Computed values

[r²SCAN] Mg8CuAu2 (Immm): energy above the convex hull = 64 meV atom⁻¹, cohesive energy of the solid = 2.50 eV/atom, N(E_F) = 0.32 per eV per atom, bare linear specific-heat coefficient γ_b = 8.1 mJ/(mol K²), theoretical density = 5.15 g/cm3, formation energy with SOC = -0.291 eV/atom
[r2SCAN, harmonic] lithium palladium telluride LiPd6Te (I4/mmm, #139): high-to-low edge ratio of the lowest-lying vibrational band gap at the r2SCAN level (1 if no gap opens) = 1.53, zero-point energy (r2SCAN) = 28.6 meV atom⁻¹, vib. entropy (298 K, r2SCAN) = 290.4 J/(mol K)